According to r2SCAN meta-GGA, a random solid solution of Zn₀.₇₅₆Sn₀.₂₄₄S in No. 216 (remark: The cell didn't keep the structure that is given, since its atoms moved up to 1.7 Å from their sites, so its values are those of a distorted form) has a mean Zn–S bond distance in the given structure of 2.36 Å and a mean Sn–S bond distance in the given structure of 2.77 Å.

According to r2SCAN meta-GGA, a random solid solution of Zn₀.₂₅Cu₀.₇₅WO₄ in No. 13 (remark: The cell didn't keep the structure that is given, since the atoms of one kind of site moved 0.11 Å together and it was strained by 6%, so its values are those of a distorted form) has a mean Zn–O bond distance in the given structure of 2.14 Å and a mean Cu–O bond distance in the given structure of 2.11 Å.

According to r²SCAN+U, a random solid solution of V₀.₈₇₅Ge₀.₁₂₅O₂ in No. 51 (remark: The cell didn't keep the structure that is given, since the atoms of one kind of site moved 0.10 Å together, so its values are those of a distorted form) has a mean V–O bond distance in the given structure of 1.93 Å and a mean Ge–O bond distance in the given structure of 1.90 Å.